First-principles data

| Compound | Space group | Method | Result |
|---|---|---|---|
| Cs1 Na1 S1 | P4/nmm, no. 129 | r2SCAN+rVV10 | m_h* (ab plane) 1.7 m_0; m*_h,∥c 3.6 m_0 |
| As1 Mg1 Rb1 S3 | P2₁/m, no. 11 | r2SCAN+rVV10 | effective hole mass parallel to b 0.44 m_0; effective mass of holes at 6° to the a-axis 3.7 m_0; m_h* (6° from c*) 20 m_0 |
| Lu1 Na9 S12 Si4 | C2, no. 5 | DFT (r2SCAN) | hole mass m_h at 19 degrees from [101] 2.3 m_0; effective hole mass parallel to b 5.1 m_0; hole mass m_h at 23 degrees from [101̄] 9.5 m_0 |
| Mg2 O9 Ti4 | P3̄c1, no. 165 | r2SCAN+U | m_h* (ab plane) 4.2 m_0; m*_h,∥c 16 m_0 |
| Fe1 In2 Na3 O6 | C2/m, no. 12 | r2SCAN+U | effective mass of holes at 2° to the a-axis 2.5 m_0; effective hole mass parallel to b 5.1 m_0; m_h* (2° from c*) 31 m_0 |
| C3H10I3NO3Pb | C2 | r2SCAN+rVV10 | effective hole mass parallel to b 0.38 m_0; m*_h,∥c 1.3 m_0 |
| K1 O8 Se2 Tb1 | P3̄, no. 147 | DFT (r2SCAN) | m_h* (ab plane) 11 m_0; m*_h,∥c 10 m_0 |
| Bi2Ge2S5 | P-3m1 | r2SCAN+rVV10 | m_h* (ab plane) 0.61 m_0; m*_h,∥c 0.35 m_0 |
| ZnCrTi(PO4)3 | R3c | r2SCAN+U | m_h* (ab plane) 6.8 m_0; m*_h,∥c 10 m_0 |
| As2 Cu1 | P2₁/c, no. 14 | DFT (r2SCAN) | effective hole mass parallel to b 0.32 m_0; hole mass 9° off the bc-plane normal 0.34 m_0; hole band mass in a direction inclined at 9° to [001] 0.76 m_0 |
| Al4 O7 Zn1 | C2/c, no. 15 | DFT (r2SCAN) | m_h* (27° from c*) 7.5 m_0; effective hole mass parallel to b 11 m_0; hole mass m_h at 8 degrees from [101̄] 29 m_0 |
| H2 Rb1 S2 Tl1 | I4/m, no. 87 | DFT (r2SCAN) | m_h* (ab plane) 0.94 m_0; m*_h,∥c 1.1 m_0 |
| C₁₀H₂₂Cl₄N₂Pt | P2₁/c, no. 14 | r2SCAN+rVV10 | effective mass of holes at 3° to the a-axis 43 m_0 |
| Cu2 S3 Si1 Te1 Zn1 | Cm, no. 8 | DFT (r2SCAN) | effective hole mass parallel to b 0.37 m_0; m_h* (7° from c*) 1.8 m_0; effective mass of holes at 7° to the a-axis 4.6 m_0 |
| Be1 O4 Y2 | Pnma, no. 62 | DFT (r2SCAN) | m*_h,∥c 1.4 m_0; effective hole mass parallel to b 5.0 m_0; m_h* along a 5.1 m_0 |
| Mn1 Rb1 Se3 Ti1 | P2₁/m, no. 11 | r2SCAN+rVV10 | effective hole mass parallel to b 1.7 m_0; effective mass of holes at 3° to the a-axis 32 m_0 |
| Cu2 Gd1 La1 O2 S2 | P4mm, no. 99 | DFT (r2SCAN) | m_h* (ab plane) 0.88 m_0; m*_h,∥c 4.2 m_0 |
| Cs1 I5 K4 | Immm, no. 71 | r2SCAN+rVV10 | m_h* along a 2.5 m_0; effective hole mass parallel to b 2.6 m_0; m*_h,∥c 3.1 m_0 |
| SrCa2VCl8 | P2/m | r2SCAN+U+rVV10 | m*_h,∥c 23 m_0 |
| Ca2 O5 Te1 | P2₁/c, no. 14 | DFT (r2SCAN) | effective hole mass parallel to b 3.0 m_0 |
| Ca1 Co1 La2 O6 | P2₁/c, no. 14 | r2SCAN+U | hole band mass in a direction inclined at 7° to [001] 2.9 m_0; hole mass 7° off the bc-plane normal 7.2 m_0; effective hole mass parallel to b 8.1 m_0 |
| Cl6 Cs3 In1 Tl2 | C2/m, no. 12 | r2SCAN+rVV10 | [101̄] hole mass 3.0 m_0; hole mass m_h at 2 degrees from [101] 34 m_0; effective hole mass parallel to b 46 m_0 |
| aminosuccinic acid | P2₁, no. 4 | r2SCAN+rVV10 | hole mass m_h at 8 degrees from [101̄] 0.90 m_0; effective hole mass parallel to b 5.4 m_0; hole mass 22° off the bc-plane normal 12 m_0 |
| LuAM (LuAM) | - | DFT (r2SCAN) | effective mass of holes at 19° to the a-axis 6.3 m_0; m_h* (19° from c*) 14 m_0; effective hole mass parallel to b 21 m_0 |
| Co2 F8 In1 Na1 | Cmmm, no. 65 | r2SCAN+U | m_h* along a 20 m_0; effective hole mass parallel to b 47 m_0 |
| Ac3 K4 S8 U1 | R3̄m, no. 166 | r2SCAN+rVV10 | m_h* (ab plane) 2.7 m_0 |
| Am1 Cl4 | P1̄, no. 2 | r2SCAN+rVV10 | hole band mass in a direction inclined at 20° to [001] 2.9 m_0; hole mass m_h at 21 degrees from [11̄0] 4.8 m_0; hole mass m_h at 22 degrees from [110] 6.6 m_0 |
| tetracalcium trialuminate sulfate | I4̄, no. 82 | DFT (r2SCAN) | m_h* (ab plane) 13 m_0; m*_h,∥c 15 m_0 |
| CdGa2Cl8 | C2/m | r2SCAN+rVV10 | effective hole mass parallel to b 2.3 m_0; hole mass m_h at 12 degrees from [101] 9.8 m_0; hole mass m_h at 27 degrees from [101̄] 11 m_0 |
| Ag1 Li2 Pa1 S4 | P2/m, no. 10 | DFT (r2SCAN) | hole mass m_h at 17 degrees from [101̄] 0.29 m_0; hole mass m_h at 15 degrees from [101] 0.96 m_0; effective hole mass parallel to b 1.3 m_0 |
| CaAgGaF6 | P-31c | DFT (r2SCAN) | m_h* (ab plane) 8.6 m_0; m*_h,∥c 6.7 m_0 |
| Ag1 La1 Se1 Te1 | R3̄m, no. 166 | r2SCAN+rVV10 | m_h* (ab plane) 0.92 m_0; m*_h,∥c 1.8 m_0 |